First-principles data

vacancy-ordered double perovskite cesium hexabromoplatinate(IV) (Fm3̄m, cubic) | PBEsol | minimum optical phonon frequency ω_min at the Γ point (imaginary modes negative) 41.06 cm⁻¹ | orientation-averaged phonon thermal conductivity at 300 K 0.307 W/(m·K) | direction-averaged lattice contribution to the thermal conductivity at 300 K with every element isotopically pure 0.306 W/(m·K)
Ba₂Tl₂O₅ (Ima2, orthorhombic), -1.2% biaxial strain in the (001) plane | PET-MAD-S 1.6 (machine-learned potential) | minimum optical phonon frequency ω_min at the Γ point (imaginary modes negative) 56.57 cm⁻¹
B2 RhAl (Pm-3m), -2% uniaxial strain along [110] | PET-OMat-S (machine-learned potential) | minimum optical phonon frequency ω_min at the Γ point (imaginary modes negative) 260.2 cm⁻¹
MgCoGe (P4/nmm) | r²SCAN | minimum optical phonon frequency ω_min at the Γ point (imaginary modes negative) 147.2 cm⁻¹
LiRhF₄ (Cmmm, orthorhombic) | Hartree-Fock+SOC | minimum optical phonon frequency ω_min at the Γ point (imaginary modes negative) 84.60 cm⁻¹
SrPdRuGe₂ (I4̄m2, tetragonal) | HSE06 | minimum optical phonon frequency ω_min at the Γ point (imaginary modes negative) 122.6 cm⁻¹
V₂Rh₃ (Immm, orthorhombic), at 12 GPa | r²SCAN | minimum optical phonon frequency ω_min at the Γ point (imaginary modes negative) 100.6 cm⁻¹
BeAg₂SnS₄ (I4̄2m, tetragonal) | LDA | minimum optical phonon frequency ω_min at the Γ point (imaginary modes negative) 53.44 cm⁻¹
Cd4ZnSe2Te3 (Imm2) | HSE06 | minimum optical phonon frequency ω_min at the Γ point (imaginary modes negative) 32.06 cm⁻¹
CoNi₃Al₂ (P2/m, monoclinic) | PBEsol | minimum optical phonon frequency ω_min at the Γ point (imaginary modes negative) 104.1 cm⁻¹
α-manganous sulfate, -3.6% biaxial strain in the (001) plane, other dimensions held | PET-OMat-S (machine-learned potential) | minimum optical phonon frequency ω_min at the Γ point (imaginary modes negative) 20.86 cm⁻¹
HgBeS₂ (R3m, rhombohedral) | PET-OMAD-S (machine-learned potential) | minimum optical phonon frequency ω_min at the Γ point (imaginary modes negative) 63.67 cm⁻¹
SrCr₂C₂ (I4/mmm, tetragonal) | PET-OMat-S (machine-learned potential) | minimum optical phonon frequency ω_min at the Γ point (imaginary modes negative) 29.43 cm⁻¹
Zn2Cd3Te5 (I-4m2) | PBEsol | minimum optical phonon frequency ω_min at the Γ point (imaginary modes negative) 30.49 cm⁻¹
InAgSSe (R-3m), on the lattice of YAgSSe | MACE-MPA-0 (machine-learned potential) | minimum optical phonon frequency ω_min at the Γ point (imaginary modes negative) -46.61 cm⁻¹
scandium dioxide (C2/m, monoclinic) | BLYP | minimum optical phonon frequency ω_min at the Γ point (imaginary modes negative) 184.8 cm⁻¹
ordered CaTe₀.₂₅Se₀.₇₅ (R3̄m, rhombohedral) | PET-MAD-S 1.6+D3(BJ) (machine-learned potential) | minimum optical phonon frequency ω_min at the Γ point (imaginary modes negative) 69.49 cm⁻¹
AlNbO4 (P2/c), +1% biaxial strain in the (100) plane | r²SCAN | minimum optical phonon frequency ω_min at the Γ point (imaginary modes negative) 151.6 cm⁻¹ | average ε∞ 4.634 | mean long-wavelength refractive index 2.153
BeAg₂TiSe₄ (I4̄, tetragonal), at 3 GPa | CAM-B3LYP | minimum optical phonon frequency ω_min at the Γ point (imaginary modes negative) 35.77 cm⁻¹
GaAlNAs (Cc, monoclinic) | PBEsol | minimum optical phonon frequency ω_min at the Γ point (imaginary modes negative) 112.4 cm⁻¹
La2Y4Sn3O2 (I4/mmm) | MACE-MPA-0 (machine-learned potential) | minimum optical phonon frequency ω_min at the Γ point (imaginary modes negative) 48.85 cm⁻¹
RbKMgH₄ (I4mm, tetragonal), at 5 GPa | r²SCAN | minimum optical phonon frequency ω_min at the Γ point (imaginary modes negative) 108.1 cm⁻¹ | average ε∞ 3.136 | mean long-wavelength refractive index 1.771 | Δn (ne − no) -0.024
NaNCO (R3m, rhombohedral) | PBEsol | minimum optical phonon frequency ω_min at the Γ point (imaginary modes negative) 116.8 cm⁻¹
zinc tin trioxide (Amm2, orthorhombic), on the lattice of ZnGeO3 | r²SCAN | minimum optical phonon frequency ω_min at the Γ point (imaginary modes negative) -168.5 cm⁻¹
K2CuIrH6 (P-3m1), +0.5% biaxial strain in the (0001) plane | vdW-DF-cx | minimum optical phonon frequency ω_min at the Γ point (imaginary modes negative) -31.85 cm⁻¹
Sc₂InN₃ (Immm, orthorhombic), at 10 GPa | r²SCAN | minimum optical phonon frequency ω_min at the Γ point (imaginary modes negative) 154.9 cm⁻¹ | orientation-averaged phonon thermal conductivity at 300 K 22.81 W/(m·K) | direction-averaged lattice contribution to the thermal conductivity at 300 K with every element isotopically pure 22.84 W/(m·K)
K₄H₂ClBr (P2/m, monoclinic), +3% biaxial strain in the (001) plane, other dimensions held | PET-OMat-S (machine-learned potential) | minimum optical phonon frequency ω_min at the Γ point (imaginary modes negative) 50.94 cm⁻¹
CdZnSnSe₄ (I4̄, tetragonal) | PBEsol | minimum optical phonon frequency ω_min at the Γ point (imaginary modes negative) 57.00 cm⁻¹
Sr2P2O7 (C2/m) | r²SCAN | minimum optical phonon frequency ω_min at the Γ point (imaginary modes negative) 51.62 cm⁻¹ | average ε∞ 2.567 | mean long-wavelength refractive index 1.602
NaHTe (P21/m) | LDA | minimum optical phonon frequency ω_min at the Γ point (imaginary modes negative) -164.6 cm⁻¹ | average ε∞ 5.228 | mean long-wavelength refractive index 2.287
TaMo₂N (Cmmm, orthorhombic) | SevenNet-l3i5 (machine-learned potential) | minimum optical phonon frequency ω_min at the Γ point (imaginary modes negative) 41.92 cm⁻¹
KCaYF₆ (P6̄, hexagonal) | HSE06 | minimum optical phonon frequency ω_min at the Γ point (imaginary modes negative) 58.46 cm⁻¹